Simulation summary

r²SCAN+rVV10 run on HfTe3 (001) on a HfS2 (0001) substrate finished: minimum interfacial distance = 3.57 Å, interfacial dipole energy = -0.27 eV